First-principles data

With r2SCAN, we obtain for monoclinic Ce₅ThN₆ [No. 12] an energy above hull of 1 meV/atom, a cohesive energy of 6.26 eV/atom, a states at Fermi level of 0.82 per eV per atom, an unenhanced Sommerfeld coefficient of 23.3 mJ/(mol K²), a density of 8.44 g/cm³ and a formation energy with spin-orbit coupling of -1.719 eV/atom.

With r2SCAN, we obtain for Cu3AgAu4 [Pmma] an energy above hull of 39 meV/atom, a cohesive energy of 3.55 eV/atom, a states at Fermi level of 0.26 per eV per atom, an unenhanced Sommerfeld coefficient of 4.96 mJ/(mol K²), a density of 14.72 g/cm³ and a formation energy with spin-orbit coupling of -0.033 eV/atom.

Calculations on hexagonal Y₇Pt₃ [No. 186] with r2SCAN yield an energy above hull of 15 meV/atom, a cohesive energy of 5.47 eV/atom, a states at Fermi level of 1.13 per eV per atom, an unenhanced Sommerfeld coefficient of 26.6 mJ/(mol K²), a density of 7.44 g/cm³ and a formation energy with spin-orbit coupling of -0.879 eV/atom.

With r2SCAN, we obtain for HfNiPdSn [F-43m] an energy above hull of 124 meV/atom, a cohesive energy of 5.15 eV/atom, a states at Fermi level of 0.43 per eV per atom, an unenhanced Sommerfeld coefficient of 4.00 mJ/(mol K²), a density of 11.66 g/cm³ and a formation energy with spin-orbit coupling of -0.548 eV/atom.

With r2SCAN, we obtain for tetragonal LaZn₉Al₂ [No. 141] an energy above hull of 30 meV/atom, a cohesive energy of 2.26 eV/atom, a states at Fermi level of 0.21 per eV per atom, an unenhanced Sommerfeld coefficient of 6.0 mJ/(mol K²) and a density of 6.67 g/cm³.

Calculations on monoclinic Sn₄SbAsSe₂ [No. 10] with r2SCAN+rVV10 yield an energy above hull of 83 meV/atom, a cohesive energy of 3.33 eV/atom, a states at Fermi level of 0.57 per eV per atom, an unenhanced Sommerfeld coefficient of 10.72 mJ/(mol K²), a density of 6.59 g/cm³ and a formation energy with spin-orbit coupling of -0.178 eV/atom.

Calculations on monoclinic Pd₃CuAu₄ [No. 12] with r2SCAN yield an energy above hull of 18 meV/atom, a cohesive energy of 3.84 eV/atom, a states at Fermi level of 0.31 per eV per atom, an unenhanced Sommerfeld coefficient of 5.76 mJ/(mol K²), a density of 15.37 g/cm³ and a formation energy with spin-orbit coupling of -0.114 eV/atom.

With r2SCAN, we obtain for Mg2Zn [P6222] an energy above hull of 7 meV/atom, a cohesive energy of 1.71 eV/atom, a states at Fermi level of 0.38 per eV per atom, an unenhanced Sommerfeld coefficient of 2.67 mJ/(mol K²) and a density of 3.24 g/cm³.

With r2SCAN, we obtain for HfZrNi [Ima2] an energy above hull of 26 meV/atom, a cohesive energy of 5.88 eV/atom, a states at Fermi level of 0.86 per eV per atom, an unenhanced Sommerfeld coefficient of 6.06 mJ/(mol K²), a density of 10.09 g/cm³ and a formation energy with spin-orbit coupling of -0.313 eV/atom.

With r2SCAN, we obtain for La2PdCuZn4 [Amm2] an energy above hull of 16 meV/atom, a cohesive energy of 3.19 eV/atom, a states at Fermi level of 0.40 per eV per atom, an unenhanced Sommerfeld coefficient of 7.44 mJ/(mol K²) and a density of 7.57 g/cm³.

Calculations on tetragonal YPdPtSi₂ [No. 129] with r2SCAN yield an energy above hull of 0.0 meV/atom, a cohesive energy of 5.73 eV/atom, a states at Fermi level of 0.42 per eV per atom, an unenhanced Sommerfeld coefficient of 4.90 mJ/(mol K²), a density of 8.65 g/cm³ and a formation energy with spin-orbit coupling of -1.085 eV/atom.

With r2SCAN, we obtain for orthorhombic Ra₄Ni₃CoS₈ [No. 38] an energy above hull of 22 meV/atom, a cohesive energy of 4.37 eV/atom, a states at Fermi level of 0.26 per eV per atom, an unenhanced Sommerfeld coefficient of 9.9 mJ/(mol K²), a density of 6.05 g/cm³ and a formation energy with spin-orbit coupling of -1.360 eV/atom.

Calculations on Eu2RhAl4Ge2 [I4/mmm] with r2SCAN yield an energy above hull of 0.0 meV/atom, a cohesive energy of 4.32 eV/atom, a states at Fermi level of 0.50 per eV per atom, an unenhanced Sommerfeld coefficient of 10.62 mJ/(mol K²) and a density of 6.03 g/cm³.

Calculations on rhombohedral NpCo₂ [No. 160] with r2SCAN yield an energy above hull of 2 meV/atom, a cohesive energy of 4.66 eV/atom, a states at Fermi level of 1.23 per eV per atom, an unenhanced Sommerfeld coefficient of 8.70 mJ/(mol K²), a density of 13.21 g/cm³ and a formation energy with spin-orbit coupling of -0.055 eV/atom.

With r2SCAN, we obtain for cubic Ti₆Al₂O [No. 225] an energy above hull of 17 meV/atom, a cohesive energy of 5.14 eV/atom, a states at Fermi level of 0.12 per eV per atom, an unenhanced Sommerfeld coefficient of 2.61 mJ/(mol K²) and a density of 4.40 g/cm³.

With r2SCAN, we obtain for monoclinic LaRh₃As₂ [No. 12] an energy above hull of 0.0 meV/atom, a cohesive energy of 5.29 eV/atom, a states at Fermi level of 0.34 per eV per atom, an unenhanced Sommerfeld coefficient of 4.74 mJ/(mol K²) and a density of 9.43 g/cm³.